* Mg5Pt2 (#72): r²SCAN volume of the conventional unit cell (28 atoms) 508.2 Å³
* Mg3Zr2O7 (Cmc21): rigid-ion Morse (force field) volume of the conventional unit cell (48 atoms) 556.8 Å³
* rock salt TiC (#225): PBEsol volume of the conventional unit cell (Z = 4) 79.21 Å³, volume per atom 9.902 Å³
* Mo2Co3Pt3 (Pmmm): MACE-MPA-0 (machine-learned potential) volume of the conventional unit cell (8 atoms) 110.1 Å³
* UOS (#129): r²SCAN volume of the conventional unit cell 99.39 Å³, number of formula units Z 2
* zeta′-Au5Sn: PBEsol volume of the conventional unit cell (hexagonal axes) 321.7 Å³, number of atoms in the cell 18
* hcp Co (#194): AM05 volume of the conventional unit cell 20.66 Å³, number of atoms in the cell 2
* NbV5 (#12): r²SCAN volume of the conventional unit cell 168.9 Å³, number of formula units Z 2
* LaPd2Ga3 (#191): PBEsol volume of the conventional unit cell 107.5 Å³, number of atoms in the cell 6
* Lu2IrCo (P4/mmm): MS-PBEl volume of the conventional unit cell (Z = 1) 72.62 Å³
* zinc blende CdTe (#216): SCAN volume of the conventional unit cell (Z = 4) 275.7 Å³
* Sn7Si (#160): HSE06 volume of the conventional unit cell (hexagonal axes) 794.7 Å³, number of formula units Z 3, volume per atom 33.11 Å³